Calculations on Ag4Cu3Al (#139) (+1.2% uniaxial deformation along [001]) with EAM (force field) yield an average volume per atom of 15 A^3/atom.
With r²SCAN, we obtain for Zr8Pd3Au (#123) an average volume per atom of 20 A^3/atom.